| crystal | symmetry | functional | result |
|---|---|---|---|
| Ca2Mg3Ga | R-3m | DFT (r2SCAN) | ħω_p (intraband, unscreened) 4.90 eV; smallest eigenvalue of the unscreened plasma frequency tensor 4.48 eV; position of the lowest plasmon resonance 10.89 eV; −Re(ε)/Im(ε) at a wavelength of 633 nm 1.2; solar absorptivity of the opaque material 26 %; light transmittance τv of a 10 nm layer 41 % |
| SrAgSn | Imm2 | DFT (r2SCAN) | ħω_p (intraband, unscreened) 2.77 eV; smallest eigenvalue of the unscreened plasma frequency tensor 2.43 eV; position of the lowest plasmon resonance 7.57 eV; solar absorptivity of the opaque material 52 %; light transmittance τv of a 10 nm layer 18 %; width of the energy range where the principal components of Re ε differ in sign 0.00 eV |